Calculated properties

crystal; symmetry; system; method; remark; result
Co3Ni; I4/mmm; -; PBEsol+DMFT; -; Sommerfeld parameter γ 58.64 mJ/(mol K²)
YScAu; Pnma; -; r2SCAN; -; "ΔE_hull 0.0 meV per atom; crystal binding energy relative to isolated atoms 4.59 eV/atom; DOS(EF) 0.61 per eV per atom; unenhanced Sommerfeld coefficient γ 4.32 mJ/(mol K²); crystallographic density Dx 7.70 g cm⁻³; E_form (SOC) -0.778 eV/atom"
CuMoBr6; R-3; -; r2SCAN+U+rVV10; -; "ΔE_hull 110 meV per atom; DOS(EF) 0.51 per eV per atom; unenhanced Sommerfeld coefficient γ 9.52 mJ/(mol K²); crystallographic density Dx 5.28 g cm⁻³"
NiCoPdS4; Imma; -; r2SCAN; -; "ΔE_hull 33 meV per atom; crystal binding energy relative to isolated atoms 4.08 eV/atom; DOS(EF) 0.37 per eV per atom; unenhanced Sommerfeld coefficient γ 6.09 mJ/(mol K²); crystallographic density Dx 5.33 g cm⁻³"
VFeIrNi; Pmmm; +0.5% biaxial strain in the (001) plane; PBEsol+DMFT; -; Sommerfeld parameter γ 16.364 mJ/(mol K²)
K4PdAs2; R-3m; -; PBEsol+DMFT; -; Sommerfeld parameter γ 10.759 mJ/(mol K²)
Ca3Bi2Te6; R-3m; -; r2SCAN+rVV10; -; "lattice vibrational entropy at 50 K 88 J/(mol K); lattice vibrational entropy at 100 K 217 J/(mol K); lattice vibrational entropy at 200 K 385 J/(mol K); lattice vibrational entropy at 298 K 491 J/(mol K); lattice vibrational entropy at 600 K 680 J/(mol K); lattice vibrational entropy at 1000 K 820 J/(mol K)"
a-B14Fe68Si18; -; -; r2SCAN; a learned potential made the glass; "vibrational entropy (300 K) 2.92 k_B per atom; zero-point energy 49.2 meV per atom"